Calculated properties

At the r2SCAN+U level, monoclinic Pb₂CoWO₆ [C2/m] (remark: without LO-TO splitting) shows a highest phonon wavenumber at q = 0 (without LO–TO splitting) of 813 cm⁻¹.
At the DFT-r2SCAN level, orthorhombic TaSe₂F [Imma] shows a mean atomic volume of 25.7 Å^3/atom.
According to DFT-PBEsol, rhombohedral MgCdS₂ [R3̄m] has an E_f of -0.79 eV/atom.
At the r2SCAN+rVV10 level, amorphous 56ZnO-29.7MgO-10.3Al₂O₃-4Ga₂O₃ (mol%) (remark: a learned potential made the glass) shows an ion-clamped dielectric constant of 3.45 and an ε(0) of 13.3.
At the HSE06+SOC level, monoclinic BaAs₂P [C2/m] shows an electrical conductivity per relaxation time σ/τ of the undoped material at 600 K of 0.00093 ×10¹⁸ per Ω m s and an electrical conductivity per relaxation time σ/τ of the undoped material at 900 K of 0.030 ×10¹⁸ per Ω m s.
According to DFT-r2SCAN, orthorhombic Sr₃MgRh₃ [Cmcm] has a Drude plasma energy ħΩ_p of 2.42 eV, a √⟨v_F²⟩ of 4.01 ×10⁵ m/s, a resistivity–mean free path product (ρλ) of 35.6 ×10⁻¹⁶ Ω m², a smallest intraband plasma frequency of 1.79 eV, an ωp,max of 2.72 eV and a ρλ along the most favorable axis of 26.9 ×10⁻¹⁶ Ω m².
At the DFT-r2SCAN level, orthorhombic Mo₂RhPt₅ [Amm2] shows a L* of 83, a CIELAB a* (+ red, − green) of 2, a CIELAB b* (+ yellow, − blue) of -5 and a chroma (C*ab) of 6.
According to DFT-r2SCAN, the 237Np Mössbauer spectrum of Sc4Np4O11 [Pm] has a mean isomer shift δ with respect to NpAl₂ of 26 mm/s.